| Formula | Symmetry | Functional | Result |
|---|---|---|---|
| ThCr2Si2-type LaCo2P2 | I4/mmm | r²SCAN | La 5d contribution to N(E_F) in states per eV per La atom 0.48; La 4f contribution to N(E_F) in states per eV per La atom 0.11; Co 3d contribution to N(E_F) in states per eV per Co atom 0.56; P 3p contribution to N(E_F) in states per eV per P atom 0.26 |
| W13Mo3 | Amm2 | r²SCAN | W 5d contribution to N(E_F) in states per eV per W atom 0.32; Mo 4d contribution to N(E_F) in states per eV per Mo atom 0.39 |
| Ge7 Pd12 Sr2 | P-6 | r²SCAN | Sr 4d contribution to N(E_F) in states per eV per Sr atom 0.56; Pd 4d contribution to N(E_F) in states per eV per Pd atom 0.31; Ge 4s contribution to N(E_F) in states per eV per Ge atom 0.073; Ge 4p contribution to N(E_F) in states per eV per Ge atom 0.54 |
| Ge1 Se1 Te2 Y4 | P2/m | r²SCAN+rVV10 | Y 4d contribution to N(E_F) in states per eV per Y atom 0.58; Ge 4s contribution to N(E_F) in states per eV per Ge atom 0.004; Ge 4p contribution to N(E_F) in states per eV per Ge atom 0.091; Te 5s contribution to N(E_F) in states per eV per Te atom 0.003; Te 5p contribution to N(E_F) in states per eV per Te atom 0.079; Se 4p contribution to N(E_F) in states per eV per Se atom 0.048 |
| Cu1 O5 Os1 Pb1 | C2/c | r²SCAN+U | Pb 6s contribution to N(E_F) in states per eV per Pb atom 0.012; Pb 6p contribution to N(E_F) in states per eV per Pb atom 0.023; Cu 3d contribution to N(E_F) in states per eV per Cu atom 0.035; Os 5d contribution to N(E_F) in states per eV per Os atom 0.20; O 2p contribution to N(E_F) in states per eV per O atom 0.039 |
| Hf3 N2 Zr1 | P-3m1 | r²SCAN | Hf 5d contribution to N(E_F) in states per eV per Hf atom 0.91; Zr 4d contribution to N(E_F) in states per eV per Zr atom 0.86; N 2p contribution to N(E_F) in states per eV per N atom 0.13 |
| B3 Rh4 Zn1 | Pmmm | r²SCAN | Rh 4d contribution to N(E_F) in states per eV per Rh atom 0.36; Zn 3d contribution to N(E_F) in states per eV per Zn atom 0.009; B 2p contribution to N(E_F) in states per eV per B atom 0.14 |
| Cu1 Ga5 Y1 | P4/mmm | r²SCAN | Y 4d contribution to N(E_F) in states per eV per Y atom 0.40; Cu 3d contribution to N(E_F) in states per eV per Cu atom 0.14; Ga 4s contribution to N(E_F) in states per eV per Ga atom 0.094; Ga 4p contribution to N(E_F) in states per eV per Ga atom 0.26 |
| Ag1 I4 K2 | P2_1/m | r²SCAN+rVV10 | Ag 4d contribution to N(E_F) in states per eV per Ag atom 0.051; I 5p contribution to N(E_F) in states per eV per I atom 0.15 |
| P1 V3 | I-4 | r²SCAN | V 3d contribution to N(E_F) in states per eV per V atom 0.87; P 3p contribution to N(E_F) in states per eV per P atom 0.047 |
| Mn3 Ni2 Pt3 | Immm | r²SCAN | Mn 3d contribution to N(E_F) in states per eV per Mn atom 0.13; Ni 3d contribution to N(E_F) in states per eV per Ni atom 0.58; Pt 5d contribution to N(E_F) in states per eV per Pt atom 0.23 |
| In3 Ta1 Ti6 | P2_1/m | r²SCAN | Ti 3d contribution to N(E_F) in states per eV per Ti atom 0.78; Ta 5d contribution to N(E_F) in states per eV per Ta atom 0.51; In 5s contribution to N(E_F) in states per eV per In atom 0.008; In 5p contribution to N(E_F) in states per eV per In atom 0.14 |